Zr10Ga6C (P-31m) was studied in DFT-r2SCAN, where its ω$_{p}$ (E ∥ a) equals 1.7 eV and its plasma energy along the c axis equals 3.3 eV.
Within DFT-r2SCAN, Nb$_{5}$Ge (No. 65) is found to have an unscreened plasma energy ħω_pl of 3.7 eV, a Fermi-surface rms of the electron group velocity of 0.37 ×10⁶ m/s, a N(E$_{F}$) for both spins of 0.68 per eV per atom, a λ$_{ep}$ of 0.56, a transport electron-phonon coupling constant of 0.55 and a phonon energy ħω where cumulative λ$_{tr}$(ω) reaches λ$_{tr}$/2 of 18 meV.
Within DFT-r2SCAN, Sc4As3S (Cmmm) is found to have an ω$_{p}$ (E ∥ a) of 3.9 eV, a plasma frequency along the b axis of 3.9 eV and a plasma energy along the c axis of 3.9 eV.
Within DFT-r2SCAN, Mg$_{3}$Pt$_{2}$Au (No. 123) is found to have an unscreened plasma energy ħω_pl of 6.7 eV, a Fermi-surface rms of the electron group velocity of 1.08 ×10⁶ m/s, an Allen–Dynes logarithmically averaged phonon energy of 10 meV, a ħω̄_2 of 16 meV, a λ⟨ω²⟩ of 59 meV² and an energy below which phonons contribute 50% of the EPC constant λ of 8.5 meV.
BaNiSn3 (I4mm) was studied in PBEsol + SOC, where its ω$_{p}$ (E ∥ a) equals 4.2 eV and its plasma energy along the c axis equals 3.5 eV.
Within DFT-r2SCAN, WRu$_{3}$ (No. 187) is found to have an ω$_{p}$ (E ∥ a) of 7.2 eV and a plasma energy along the c axis of 6.5 eV.
Within DFT-r2SCAN, SmRh$_{3}$C (No. 221) is found to have an unscreened plasma energy ħω_pl of 2.5 eV, a Fermi-surface rms of the electron group velocity of 0.53 ×10⁶ m/s, an Allen–Dynes logarithmically averaged phonon energy of 16 meV, a ħω̄_2 of 25 meV, a λ⟨ω²⟩ of 110 meV² and an energy below which phonons contribute 50% of the EPC constant λ of 16 meV.
Within PBEsol + SOC, BaIr$_{2}$B$_{2}$ (No. 139) is found to have an unscreened plasma energy ħω_pl of 3.2 eV, a Fermi-surface rms of the electron group velocity of 0.54 ×10⁶ m/s, a N(E$_{F}$) for both spins of 0.23 per eV per atom, a λ$_{ep}$ of 0.26, a transport electron-phonon coupling constant of 0.26 and a phonon energy ħω where cumulative λ$_{tr}$(ω) reaches λ$_{tr}$/2 of 22 meV.
CaAuBi (F-43m) was studied in PBEsol + SOC, where its unscreened plasma energy ħω_pl equals 1.9 eV, its Fermi-surface rms of the electron group velocity equals 0.62 ×10⁶ m/s, its Allen–Dynes logarithmically averaged phonon energy equals 9.3 meV, its ħω̄_2 equals 12 meV, its λ⟨ω²⟩ equals 12 meV² and its energy below which phonons contribute 50% of the EPC constant λ equals 11 meV.
Within DFT-PBEsol, L12 Sc$_{3}$In is found to have a Drude plasma energy ħω_p in the majority-spin channel of 2.2 eV, a majority-spin DOS at E$_{F}$ of 1.07 per eV per atom, a λ$_{ep}$ for majority-spin carriers of 0.66, a transport EPC parameter in the majority spin channel of 0.70, a minority-spin plasma energy of 2.0 eV and an electron-phonon coupling strength in the minority spin channel of 0.18.
Within DFT-r2SCAN, Mg2Pt5B (I4mm) is found to have an ω$_{p}$ (E ∥ a) of 4.5 eV and a plasma energy along the c axis of 3.9 eV.
Sc3Mg4Al (Immm) was studied in DFT-r2SCAN, where its unscreened plasma energy ħω_pl equals 3.3 eV, its Fermi-surface rms of the electron group velocity equals 0.37 ×10⁶ m/s, its Allen–Dynes logarithmically averaged phonon energy equals 18 meV, its ħω̄_2 equals 22 meV, its λ⟨ω²⟩ equals 120 meV² and its energy below which phonons contribute 50% of the EPC constant λ equals 18 meV.